First-principles data

According to MACE-MPA-0 (machine-learned potential), Co₂MoTi₃Si₂Ge (No. 38) has a volume per atom of 13.9 A^3/atom.
At the r2SCAN with spin–orbit coupling level, electrons in CuPt-ordered InGaP2 (R3m) shows a 600 K Seebeck coefficient when doped to 1e+18 carriers per cubic centimeter of -324 uV/K, a 600 K Seebeck coefficient when doped to 1e+19 carriers per cubic centimeter of -154 uV/K and a 600 K Seebeck coefficient when doped to 1e+20 carriers per cubic centimeter of -93 uV/K.